Calculations on alpha-MnMoO4 (gap: HSE06, wavelength: 365, period: 100, width: 30, height: 150) with Meep, on r²SCAN+U with the gap of HSE06 yield a wire-grid extinction ratio at 365 nm of 0.2 dB and a wire-grid transmittance at 365 nm of 96 %.